Calculated properties

[PET-OMAD-S (machine-learned potential)] YZrF6 in Fm-3m, +1% uniaxial strain along [110] (remark: without LO-TO splitting): highest optical phonon frequency at Γ = 572 cm⁻¹